Simulation summary

spinel Cr₂CoO₄ in #227 by r2SCAN+U => other spins edge below the valence band top 0.85 eV, other spins edge above the conduction band bottom 0.32 eV
NiMn₂Ti₃P₆O₂₄ in #146 by r2SCAN+U => other spins edge below the valence band top 0.25 eV, other spins edge above the conduction band bottom 0.00 eV
C17H16ClCuN3O2 in P21 by r2SCAN+rVV10 => other spins edge below the valence band top 0.01 eV, other spins edge above the conduction band bottom 1.26 eV
V₆O₁₁F in #6 by r2SCAN+U => other spins edge below the valence band top 1.33 eV, other spins edge above the conduction band bottom 1.02 eV
PuNa₂SbSe₄ in #10 by r2SCAN+rVV10 => other spins edge below the valence band top 0.48 eV, other spins edge above the conduction band bottom 0.16 eV
PuZn₂TlCl₈ in #148 by r2SCAN+U => other spins edge below the valence band top 0.68 eV, other spins edge above the conduction band bottom 1.67 eV
In₂CeNaBr₆ in #146 by r2SCAN+U => other spins edge below the valence band top 0.46 eV, other spins edge above the conduction band bottom 0.86 eV
CrAgF₄ in #14 by r2SCAN+U => other spins edge below the valence band top 0.24 eV, other spins edge above the conduction band bottom 0.65 eV